- ScNbF7 (space group I4/mmm): r2SCAN+rVV10 conventional cell volume (Z = 4) 464.0 Å³
- MgSn2WO6 (space group R3): r2SCAN meta-GGA volume of the unit cell (hexagonal axes, Z = 3) 493.8 Å³, volume per atom 16.46 Å³
- 3R-MoTe₂ (space group R3m, No. 160): DFT-LDA unit cell volume (hexagonal axes) 218.0 Å³, number of atoms in the cell 9, volume per atom 24.22 Å³
- hexagonal Rh₃Pa₃Th₄ (space group P6₃mc, No. 186): r2SCAN meta-GGA unit cell volume 516.6 Å³, number of formula units Z 2
- Sc5AlN6 (space group P2/m): DFT (PBEsol) cell volume (12 atoms) 128.5 Å³, volume per atom 10.71 Å³
- hexagonal ScInO₃ (space group P6₃/mmc, No. 194): DFT (PBEsol) volume of the unit cell (10 atoms) 127.8 Å³, volume per atom 12.78 Å³
- CaPt2GaPb (space group P4/nmm): SOGGA cell volume V (10 atoms) 204.1 Å³, volume per atom 20.41 Å³
- FePd5H (space group Cm): r2SCAN meta-GGA conventional cell volume 180.5 Å³, number of formula units Z 2
- AgAlO2 (space group R-3m): DFT (PBEsol) volume of the conventional unit cell (hexagonal axes) 124.5 Å³, number of formula units Z 3, volume per atom 10.38 Å³
- monoclinic Nb₂Ti₃C₄ (space group C2/m, No. 12): r2SCAN meta-GGA unit cell volume 212.6 Å³, number of formula units Z 2
- tetragonal VZnAgO₄ (space group I-4, No. 82): r2SCAN+rVV10 cell volume V 209.5 Å³, number of formula units Z 2
- SiSn (space group Pm-3m): DFT (PBE) unit cell volume (2 atoms) 43.09 Å³
- trigonal Cu₃NaS₂ (space group P-3m1, No. 164): DFT (PBEsol) unit cell volume 120.3 Å³, number of atoms in the cell 6, volume per atom 20.05 Å³
- orthorhombic SnLa₃Mg₂ (space group Cmmm, No. 65): DFT (PBEsol) cell volume V (12 atoms) 354.1 Å³
- monoclinic ZnOHF (space group Cc, No. 9): r2SCAN meta-GGA cell volume 207.2 Å³, number of atoms in the cell 16
- orthorhombic MoTiHf₂N₂ (space group Amm2, No. 38): AM05 cell volume V 162.0 Å³, number of formula units Z 2, volume per atom 13.50 Å³
- rhombohedral SbN₉ (space group R-3, No. 148): r2SCAN+rVV10 unit cell volume (hexagonal axes, Z = 6) 840.6 Å³
- Cs3LuSc2O6 (space group Pna21): r2SCAN meta-GGA unit cell volume 1040 Å³, number of atoms in the cell 48
- hexagonal PbF₂ (space group P-62c, No. 190): DFT (PBE) conventional cell volume (18 atoms) 304.0 Å³
- barite-type KClO₄: B3LYP volume of the unit cell (24 atoms) 389.8 Å³
- tetragonal Heusler Rh₂FeSb: HSE06 hybrid DFT unit-cell volume 119.2 Å³, number of formula units Z 2
- orthorhombic Sn₂Pb₂Au (space group Aea2, No. 41): DFT (PBE) cell volume 566.7 Å³, number of formula units Z 4
- trigonal ZnBeCaTe₃ (space group P3m1, No. 156): PET-MAD-S 1.6 (machine-learned potential) unit cell volume 184.7 Å³, number of formula units Z 1
- hexagonal InS (space group P6₃/mmc, No. 194): DFT-LDA unit cell volume (8 atoms) 201.4 Å³, volume per atom 25.18 Å³